First-principles data

| formula | symmetry | system | method | remark | lowest stable charge state [e] |
|---|---|---|---|---|---|
| anatase titania | - | vacant Ti site complexed with the H interstitial | HSE06 | shallow levels aren't counted | -3 |
| IGZO (InGaZnO4) | P2/m, #10 | N-for-O substitution complexed with a Sn-for-Ga substitution, an ordered alloy | HSE06 | shallow levels aren't counted | 0 |
| monoclinic HfO2 | P21/c | Al on Hf's site next to Lu on Hf's site | HSE06 | shallow levels aren't counted | -2 |